Computed values

Formula; Symmetry; Method; Result
orthorhombic Mg₅TeSe₄; Immm; MACE-MPA-0 (machine-learned potential); "volume of the unit cell (20 atoms) 439.5 Å³; volume per atom 21.98 Å³"
CaPbSeO6; P312; SevenNet-l3i5 (machine-learned potential); volume of the unit cell (9 atoms) 125.0 Å³